* TaInBi₂O₇ [#74], (101) face: r²SCAN surface energy per unit area 0.8 J/m²